{"formula": "monoclinic Sr8PtAu2N", "sg": "P2/m, monoclinic", "xc": "r²SCAN", "field gradient Vzz (N) [×10²¹ V/m²]": -0.83, "field gradient's asymmetry (N)": 0.25, "quadrupole coupling size (N) [MHz]": 0.411, "highest NQR line (N) [MHz]": 0.334}
{"formula": "hexagonal Sc2Fe3Ru", "sg": "P6_3/mmc, hexagonal", "xc": "r²SCAN", "field gradient Vzz (Sc) [×10²¹ V/m²]": 0.36, "field gradient's asymmetry (Sc)": 0.00, "quadrupole coupling size (Sc) [MHz]": 1.90, "highest NQR line (Sc) [MHz]": 0.408, "field gradient Vzz (Fe) [×10²¹ V/m²]": -4.92, "field gradient's asymmetry (Fe)": 0.21}
{"formula": "monoclinic SrP2S6", "sg": "C2/c, monoclinic", "xc": "r2SCAN+rVV10", "field gradient Vzz (Sr) [×10²¹ V/m²]": 3.40, "field gradient's asymmetry (Sr)": 0.45, "quadrupole coupling size (Sr) [MHz]": 25.1, "highest NQR line (Sr) [MHz]": 4.11, "field gradient Vzz (P) [×10²¹ V/m²]": -4.04, "field gradient's asymmetry (P)": 0.68}
{"formula": "monoclinic Ca8Au2Bi", "sg": "C2/m, monoclinic", "xc": "r²SCAN", "field gradient Vzz (Bi) [×10²¹ V/m²]": 29.5, "field gradient's asymmetry (Bi)": 0.70, "quadrupole coupling size (Bi) [MHz]": 301, "highest NQR line (Bi) [MHz]": 48.2}
{"formula": "orthorhombic Rb2NaScBi2", "sg": "Ibam, orthorhombic", "xc": "r2SCAN+rVV10", "field gradient Vzz (Bi) [×10²¹ V/m²]": 19.7, "field gradient's asymmetry (Bi)": 0.04, "quadrupole coupling size (Bi) [MHz]": 201, "highest NQR line (Bi) [MHz]": 33.5}
{"formula": "orthorhombic dititanium monoxide", "sg": "Cmcm, orthorhombic", "xc": "r²SCAN", "field gradient Vzz (O) [×10²¹ V/m²]": -0.76, "field gradient's asymmetry (O)": 0.82, "quadrupole coupling size (O) [MHz]": 0.470, "highest NQR line (O) [MHz]": 0.128}
{"formula": "cubic Ti6In2CO", "sg": "Fm-3m, cubic", "xc": "r²SCAN", "field gradient Vzz (Ti) [×10²¹ V/m²]": -7.70, "field gradient's asymmetry (Ti)": 0.00, "quadrupole coupling size (Ti) [MHz]": 46.0, "highest NQR line (Ti) [MHz]": 9.85, "field gradient Vzz (In) [×10²¹ V/m²]": -0.48, "field gradient's asymmetry (In)": 0.22}
{"formula": "monoclinic Li3Pb2NpS6", "sg": "C2/m, monoclinic", "xc": "r²SCAN", "field gradient Vzz (Pb) [×10²¹ V/m²]": 2.78, "field gradient's asymmetry (Pb)": 0.83}